Simulation summary

## Pd1 Se1 in P42/mbc
OFR2 results
heat of formation: -0.36 eV/atom

## Ni1 Pu1 S3 Sr1 in Cmcm
r²SCAN results
principal EFG component V_zz at the Sr site: 3.07 ×10²¹ V/m²
asymmetry parameter of the electric field gradient at Sr: 0.40
absolute value of eQV_zz/h at the strontium nucleus: 22.6 MHz
highest nuclear quadrupole resonance frequency of strontium: 3.72 MHz
principal EFG component V_zz at the Ni site: -2.56 ×10²¹ V/m²
asymmetry parameter of the electric field gradient at Ni: 0.62

## TiMn2GaC2 in P63/mmc
r²SCAN results
reflectance at 450 nm: 50 %
reflectance at 550 nm: 53 %
reflectance at 633 nm: 54 %
reflectance at 650 nm: 54 %

## perovskite SrTaO2N
r²SCAN results
energy above the ground-state hull: 48 meV/atom
cohesion energy: 6.67 eV/atom
density: 8.07 g/cm³
formation enthalpy with spin-orbit coupling: -2.627 eV/atom

## Fe7 Si6 Ta4 in Im-3m
r²SCAN results
DOS(E_F): 0.27 per eV per atom

## Mo1 Nb2 Sn1 in P42/mmc
r²SCAN results
real dielectric function ε_1(633 nm): 3.7
absorptive part ε_2 of the complex permittivity for 633 nm light: 26

## Al4 Ge2 Ni1 Y1 in R-3m
r²SCAN results
average self-force constant of Y: 104 N/m
average self-force constant of Ni: 186 N/m
average self-force constant of Al: 121 N/m
average self-force constant of Ge: 141 N/m

## In1 Ir2 Mg4 Si1 in P-6m2
r²SCAN results
heat of formation: -0.41 eV/atom

## Ni12 Si3 Ti1 in P4/mmm
r²SCAN results
elastic stiffness constant C11: 329 GPa
elastic stiffness constant C12: 184 GPa
elastic stiffness constant C13: 187 GPa
elastic stiffness constant C33: 325 GPa
elastic stiffness constant C44: 149 GPa
elastic stiffness constant C66: 143 GPa

## TaO2(110) on top of Te(10-10)
r2SCAN+rVV10 with HSE06 band edges results
remark: this method failed a lab check: a barrier's change between two metals on one substrate
electron Schottky barrier: 0.48 eV
hole Schottky barrier: -0.07 eV

## C19H13NO in P-1
HSE06 results
calculated E_g^dir: 3.12 eV
calculated band gap with SOC: 3.07 eV

## Bi2 Zn1 Zr6 in P-62m
anisotropic Eliashberg theory in PBEsol results
anisotropic Eliashberg T_c: 0.0 K

## Hf2V3Ru in R-3m, 99Ru Mössbauer spectrum
r²SCAN results
Ru Mössbauer shift δ (w.r.t. Ru metal): 0.34 mm/s
Mössbauer quadrupole coupling of ruthenium: 0.50 mm/s
principal EFG component V_zz at the Ru site: 6.41 ×10²¹ V/m²
asymmetry parameter of the electric field gradient at Ru: 0.00

## Ge1 P4 Pb2 Si1 in I-4
PET-OMat-S (machine-learned potential) results
remark: without LO-TO splitting
highest optical phonon frequency at Γ: 459 1/cm

## Y3Ni4In4 in Immm
r²SCAN results
CIE 1976 lightness: 79
CIELAB a*: 0.00
b* (CIELAB color): -2
C*: 2

## Al1 Co1 Ir1 Mn1 in F-43m
r²SCAN results
Mn spin moment magnitude (with SOC): 3.54 μB
Co spin moment magnitude (with SOC): 1.45 μB